Simulation summary

1. InAsSe (No. 62): r2SCAN+rVV10 volume of the unit cell (Z = 4) 321.2 Å³, volume per atom 26.77 Å³
2. Re3B (Cmcm): B3LYP volume of the unit cell 201.9 Å³, number of atoms in the cell 16
3. Pt4Zn3Al (I4/mmm): r2SCAN+SOC volume of the unit cell 226.4 Å³, number of formula units Z 2
4. Ga$_{2}$B$_{3}$N$_{5}$ (No. 8): PBEsol volume of the unit cell 156.0 Å³, number of atoms in the cell 20
5. Pd$_{4}$Bi (No. 74): r2SCAN volume of the unit cell 340.4 Å³, number of formula units Z 4, volume per atom 17.02 Å³
6. rhombohedral perovskite lanthanum gallate: PET-OMat-S (machine-learned potential) volume of the unit cell (hexagonal axes, 30 atoms) 365.8 Å³, volume per atom 12.19 Å³
7. alpha-lithium iridate: SevenNet-l3i5 (machine-learned potential) volume of the unit cell (24 atoms) 225.3 Å³
8. FrRb$_{3}$Br$_{4}$ (No. 65): B1WC volume of the unit cell 685.8 Å³, number of formula units Z 2
9. B$_{5}$N$_{3}$PAs (No. 44): r2SCAN volume of the unit cell 166.8 Å³, number of atoms in the cell 20
10. WRuNi$_{2}$ (No. 139): SOGGA volume of the unit cell (8 atoms) 98.27 Å³
11. Pb5S2I6 (C2/m): r2SCAN-L volume of the unit cell (26 atoms) 976.6 Å³
12. delafossite LaCuO$_{2}$: r2SCAN+rVV10 volume of the unit cell (hexagonal axes, Z = 3) 215.0 Å³